DFT results

crystal & symmetry & system & functional & remark & result & experiment \\
\hline
LiSrC3O3N3 & C2/c & at 300 K & DFT-r2SCAN & - & κph 2.0 W m-1 K-1; κ_lat without phonon-isotope scattering 2.0 W m-1 K-1; lattice thermal conductivity including grain-boundary scattering (100 nm grains) 1.7 W m-1 K-1; phonon thermal diffusivity 0.97 mm²/s; isochoric volumetric heat capacity 2.08 MJ/(m³ K); heat-capacity-weighted anharmonic linewidth-to-frequency ratio in percent 2.5 & - \\
orthorhombic BaGeOF4 & Pbcm, #57 & 600 K & DFT-r2SCAN & - & a-axis phonon thermal conductivity κph 0.92 W m-1 K-1; lattice thermal conductivity along the b axis 1.2 W m-1 K-1; lattice thermal conductivity along the c axis 2.2 W m-1 K-1 & - \\
monoclinic SrFe(PO4)F2 & P2_1/c, #14 & 300 K & r²SCAN+U & - & a-axis phonon thermal conductivity κph 1.6 W m-1 K-1; lattice thermal conductivity along the b axis 0.86 W m-1 K-1; lattice thermal conductivity along the c axis 1.7 W m-1 K-1 & - \\
Zn2SiS4 & I-42m & at 600 K & DFT-r2SCAN & - & κph 5.9 W m-1 K-1; κ_lat without phonon-isotope scattering 6.0 W m-1 K-1; lattice thermal conductivity including grain-boundary scattering (100 nm grains) 3.2 W m-1 K-1; phonon thermal diffusivity 3.1 mm²/s; isochoric volumetric heat capacity 1.92 MJ/(m³ K); heat-capacity-weighted anharmonic linewidth-to-frequency ratio in percent 3.5 & - \\
orthorhombic Ca3CrN3 & Cmcm, #63 & 300 K & DFT-r2SCAN & - & a-axis phonon thermal conductivity κph 7.7 W m-1 K-1; lattice thermal conductivity along the b axis 8.4 W m-1 K-1; lattice thermal conductivity along the c axis 10 W m-1 K-1 & - \\
SrTm2O4 & Pnma & at 300 K & DFT-r2SCAN & - & a-axis phonon thermal conductivity κph 4.1 W m-1 K-1; lattice thermal conductivity along the b axis 10 W m-1 K-1; lattice thermal conductivity along the c axis 3.9 W m-1 K-1 & - \\
CaPtGeO6 & P-31c & at 600 K & DFT-r2SCAN & - & a-axis phonon thermal conductivity κph 5.8 W m-1 K-1; lattice thermal conductivity along the b axis 5.8 W m-1 K-1; lattice thermal conductivity along the c axis 1.9 W m-1 K-1 & - \\
FeB & Cmcm & at 300 K & DFT-r2SCAN & metallic, and in good metals electrons carry most of the heat; the lattice part leaves out scattering by electrons, so may be too high & κph 64 W m-1 K-1; κ_lat without phonon-isotope scattering 68 W m-1 K-1; lattice thermal conductivity including grain-boundary scattering (100 nm grains) 30 W m-1 K-1; phonon thermal diffusivity 17 mm²/s; isochoric volumetric heat capacity 3.68 MJ/(m³ K); heat-capacity-weighted anharmonic linewidth-to-frequency ratio in percent 0.62 & FeB (Pnma): thermal conductivity 12 W/(m K) (293 K) \\
La4FeGa3O12 & P-1 & at 600 K & r²SCAN+U & - & a-axis phonon thermal conductivity κph 2.8 W m-1 K-1; lattice thermal conductivity along the b axis 2.5 W m-1 K-1; lattice thermal conductivity along the c axis 2.4 W m-1 K-1 & - \\
triclinic MgNiP2O7 & P-1, #2 & 600 K & r²SCAN+U & - & κph 3.1 W m-1 K-1; κ_lat without phonon-isotope scattering 3.2 W m-1 K-1; lattice thermal conductivity including grain-boundary scattering (100 nm grains) 2.7 W m-1 K-1; phonon thermal diffusivity 0.95 mm²/s; isochoric volumetric heat capacity 3.30 MJ/(m³ K); heat-capacity-weighted anharmonic linewidth-to-frequency ratio in percent 3.9 & - \\
trigonal Sc2TeO6 & P321, #150 & 600 K & DFT-r2SCAN & - & κph 3.8 W m-1 K-1; κ_lat without phonon-isotope scattering 3.8 W m-1 K-1; lattice thermal conductivity including grain-boundary scattering (100 nm grains) 3.0 W m-1 K-1; phonon thermal diffusivity 1.2 mm²/s; isochoric volumetric heat capacity 3.20 MJ/(m³ K); heat-capacity-weighted anharmonic linewidth-to-frequency ratio in percent 2.9 & - \\
orthorhombic CdBeS2 & Pmc2_1, #26 & 300 K & DFT-r2SCAN & - & κph 11 W m-1 K-1; κ_lat without phonon-isotope scattering 11 W m-1 K-1; lattice thermal conductivity including grain-boundary scattering (100 nm grains) 4.8 W m-1 K-1; phonon thermal diffusivity 6.0 mm²/s; isochoric volumetric heat capacity 1.82 MJ/(m³ K); heat-capacity-weighted anharmonic linewidth-to-frequency ratio in percent 1.2 & - \\